Crystal & Space group & Functional & Average altermagnetic spin splitting (HSE06) [eV] \\
\hline
monoclinic FeAl2Br8 & #12 & a test of r2SCAN+U+rVV10's magnetic order (no splitting calculated) & 0.000 \\
orthorhombic FeSbO3 & #62 & DFT-HSE06 & 0.0448 \\
monoclinic CoTeO4 & #14 & a test of r2SCAN's magnetic order (no splitting calculated) & 0.000 \\